crystal, symmetry, system, functional, remark, result
ordered AgIn0.5Ga0.5Te2, I-42m, electrons as charge carriers, r2SCAN+SOC, "The undoped crystal's own electrons and holes change the coefficient by 10 μV/K or more up to 10¹⁹ per cm³ at 600 K and up to 10¹⁹ at 900 K, and the second set's often at heavier doping and lower temperature too. Those values hang on the gap, and on giving electrons and holes the same relaxation time. r2SCAN usually makes a gap too narrow. HSE06 gives these bands a gap of 0.43 eV", Seebeck coefficient at 300 K (doping 1e+18 per cm³) -116 μV/K; Seebeck coefficient at 300 K (doping 1e+19 per cm³) -98 μV/K; Seebeck coefficient at 300 K (doping 1e+20 per cm³) -53 μV/K
HfZnAl, P-6m2, -, r2SCAN, -, mean Bader charge (Hf) 1.17 e; mean Bader charge (Zn) -1.51 e; mean Bader charge (Al) 0.34 e
Sr3SnSe4, P4/mmm, -, HSE06+SOC, -, undoped conductivity over relaxation time (600 K) 0.00094 ×10¹⁸ per Ω m s; undoped conductivity over relaxation time (900 K) 0.032 ×10¹⁸ per Ω m s
Sr2Sn, Pnma, electrons as charge carriers, r2SCAN+SOC, "The undoped crystal's own electrons and holes change the coefficient by 10 μV/K or more up to 10¹⁸ per cm³ at 600 K and up to 10¹⁹ at 900 K, and the second set's often at heavier doping and lower temperature too. Those values hang on the gap, and on giving electrons and holes the same relaxation time. r2SCAN usually makes a gap too narrow. HSE06 gives these bands a gap of 0.57 eV", highest power factor over relaxation time (300 K) 8.2 ×10¹⁰ W/(m K² s); highest power factor over relaxation time (600 K) 23 ×10¹⁰ W/(m K² s); highest power factor over relaxation time (900 K) 40 ×10¹⁰ W/(m K² s)
bilayer PdAsSe, -, -, r2SCAN+rVV10, this method failed a lab check: work of separation, work of separation 0.448 J/m²
YMg5Ir, Cmcm, -, r2SCAN, -, field gradient Vzz (Y) 9.59 ×10²¹ V/m²; field gradient's asymmetry (Y) 0.68
Ti4Co3Pd(11-20) slab, R-3m, 8.5 Å film, PBEsol, doubtful, largest spin moment on one atom 0.111 μB
In2Ti5O12, C2/m, -, "Meep, on r2SCAN with the gap of HSE06", -, wire-grid extinction ratio at 248 nm 30.8 dB; wire-grid transmittance at 248 nm 41 %
Sr2MgAg3, Cm, -, r2SCAN, -, resistivity times mean free path along worst axis 21.5 ×10⁻¹⁶ Ω m²
Mg2GdAg, I4/mmm, at 4.5 GPa, r2SCAN, -, volume 20 Å³/atom
Sr2SI2, R-3m, -, PBEsol+D3(BJ), -, hole mass (harmonic mean over directions) 0.594 m_e; shear modulus (Hill average) 14.26 GPa; Young's modulus (Hill average) 36.01 GPa; elastic constant C11 50.15 GPa; elastic constant C12 13.63 GPa
YSc2Pd3, P4/mmm, -, r2SCAN, -, volume 19 Å³/atom